DFT results

Calculations on C14H26N4 [P-1] with r2SCAN+rVV10 yield an elastic tensor component C24 of 3.0 GPa, an elastic tensor component C25 of 0.4 GPa, an elastic tensor component C26 of -0.2 GPa, an elastic tensor component C34 of -2.9 GPa, an elastic tensor component C35 of 3.0 GPa and an elastic tensor component C36 of -0.7 GPa.

With r2SCAN, we obtain for MnNa3H8 [I-42m] an elastic tensor component C11 of 84.1 GPa, an elastic tensor component C12 of 13.2 GPa, an elastic tensor component C13 of 26.5 GPa, an elastic tensor component C33 of 54.0 GPa, an elastic tensor component C44 of 26.5 GPa and an elastic tensor component C66 of 15.2 GPa.

Calculations on Ni4La3 [Immm] with r2SCAN yield an elastic tensor component C44 of 21.2 GPa, an elastic tensor component C55 of 17.2 GPa and an elastic tensor component C66 of 11.4 GPa.

With r2SCAN, we obtain for KSb2O8P [C2/c] an elastic tensor component C44 of 57.4 GPa, an elastic tensor component C55 of 53.2 GPa, an elastic tensor component C66 of 49.9 GPa, an elastic tensor component C15 of 20.1 GPa, an elastic tensor component C25 of 2.7 GPa and an elastic tensor component C35 of 2.1 GPa.

Calculations on LaAu3Zn2 [Cmcm] with r2SCAN yield an elastic tensor component C11 of 103 GPa, an elastic tensor component C12 of 70.3 GPa, an elastic tensor component C13 of 72.9 GPa, an elastic tensor component C22 of 93.5 GPa, an elastic tensor component C23 of 79.3 GPa and an elastic tensor component C33 of 142 GPa.

With r2SCAN, we obtain for NaBS2 [R-3c] an elastic tensor component C11 of 35.8 GPa, an elastic tensor component C12 of 23.6 GPa, an elastic tensor component C13 of 13.9 GPa, an elastic tensor component C33 of 27.7 GPa, an elastic tensor component C44 of 6.5 GPa and an elastic tensor component C14 of 1.1 GPa.

Calculations on PtCa3Si3 [C2/m] with r2SCAN yield an elastic tensor component C44 of 50.1 GPa, an elastic tensor component C55 of 40.1 GPa, an elastic tensor component C66 of 43.2 GPa, an elastic tensor component C15 of -9.5 GPa, an elastic tensor component C25 of 0.5 GPa and an elastic tensor component C35 of 2.6 GPa.

Calculations on Al2Ba2Sb3 [C2/m] with r2SCAN+rVV10 yield an elastic tensor component C11 of 66.1 GPa, an elastic tensor component C12 of 16.6 GPa, an elastic tensor component C13 of 18.3 GPa, an elastic tensor component C22 of 54.5 GPa, an elastic tensor component C23 of 40.1 GPa and an elastic tensor component C33 of 52.3 GPa.